Calculated properties

Formula, Space group, Theory, Result
LiSiBO4, I-4, HSE06, calculated VBM–CBM gap 8.59 eV
barium cadmium germanide (BaCd₂Ge₂), "I4/mmm, #139", r2SCAN, interband imaginary permittivity ε″ at 0.5 eV 12; interband imaginary permittivity ε″ at 0.75 eV 15; interband imaginary permittivity ε″ at 1 eV 19; interband imaginary permittivity ε″ at 1.25 eV 29; interband imaginary permittivity ε″ at 1.5 eV 25; interband imaginary permittivity ε″ at 2 eV 18
CrPd₃Pt₄ intermetallic, "I4/mmm, #139", r2SCAN, chromium 3d density of states at the Fermi energy per eV per chromium atom 1.32; palladium 4d density of states at the Fermi energy per eV per palladium atom 1.20; platinum 5d density of states at the Fermi energy per eV per platinum atom 1.16
Co₂CaSiP, "I4mm, #107", r2SCAN, calcium 3d density of states at the Fermi energy per eV per calcium atom 0.26; cobalt 3d density of states at the Fermi energy per eV per cobalt atom 0.68; silicon 3p density of states at the Fermi energy per eV per silicon atom 0.22; phosphorus 3p density of states at the Fermi energy per eV per phosphorus atom 0.25